Crystal, Symmetry, Case, Theory, Remark, Substitution energy [eV]
Hf8C3N2, C2/m, "Se substituting for C (site 2 of 2), 1 in 6", DFT-r2SCAN, -, 2.77
monoclinic Sn5Ge7, "P2, monoclinic", "Si replacing Ge (Si(Ge)) (site 4 of 4), 1 of 14 replaced", DFT-PBEsol, -, 0.17
monoclinic Ti5VC2N4, "Cm, monoclinic", "Hf replacing Ti (Hf(Ti)) (site 4 of 5), 1 of 15 replaced", r²SCAN+SOC, doubtful: it includes the strain energy of another functional's geometry, 0.11
BaZn3P3, Pm-3n, "In substituting for Zn, 1 in 12", DFT (LDA), doubtful: it includes the strain energy of another functional's geometry, 0.42
Sr3MgIn, C2/c, "Sn substituting for In, 1 in 6", PET-MAD-S 1.6 (machine-learned potential), -, -0.54
chalcopyrite MgSiP2, -, "Nb replacing Si (Nb(Si)), 1 of 10 replaced", DFT (LDA), doubtful: it includes the strain energy of another functional's geometry, 1.29
trigonal Mo2VSe2Te4, "P3m1, trigonal", "As replacing Se (As(Se)) (site 1 of 2), 1 of 8 replaced", rVV10, doubtful, 0.86
CuBS2, I-42d, "Ni substituting for B, 1 in 10", DFT-PBEsol, -, 0.74
Ga4Al2PAs5, R3, "Te substituting for As (site 2 of 3), 1 in 20", DFT-r2SCAN, -, 1.27
orthorhombic ZrTaMo2S8, "Pmm2, orthorhombic", "W replacing Mo (W(Mo)) (site 1 of 2), 1 of 4 replaced", r²SCAN+D3(BJ), -, 0.14
NiAs-type AlP, P63/mmc, "Mo substituting for Al, 1 in 24", DFT-PBEsol, -, 0.83